AgNbO₃ (space group R3c) by r2SCAN → net magnetic moment μ 0.00 Bohr magnetons per atom
Ca₂O₄Sn (space group Pbam) by HSE06 → computed smallest direct gap 4.57 eV; vs measured: band gap 5.05 eV
Tutton salt Rb₂Ni(SeO₄)₂·6H₂O(100) surface, top layer O, then O and RbH₃ by r2SCAN+U → surface formation energy 0.29 J/m²
Ba₃Ge₂Si₂ (space group Immm) by r2SCAN → net magnetic moment μ 0.00 Bohr magnetons per atom
Ca₂Pd₂Y (space group P4/mbm) by r2SCAN → lightness (L*) 76, a* coordinate in CIELAB color space 4, yellowness (b*) 6, metric chroma C*_ab 7
Ga₂S₈V₅ (space group P1̄), ISPIN = 1 by r2SCAN → computed VBM–CBM gap 0.00 eV
Ca3Sb2 (space group Pnma) by r2SCAN+rVV10 → energy above the hull (EAH) 3 meV/atom, cohesive energy 3.66 eV/atom, ρ_calc 3.80 g/cm3, ΔH_f (incl. SOC) -1.215 eV/atom; vs measured: Ca3Sb2 (La2O3 type (D5_2), P-3m1): formation enthalpy -728 kJ/mol (298 K)
Sr2EuSbO6 (space group P21/c) by r2SCAN → Eu-projected spin moment magnitude from a calculation with spin-orbit coupling 5.88 Bohr magnetons, net spin moment with SOC 5.97 μB per formula unit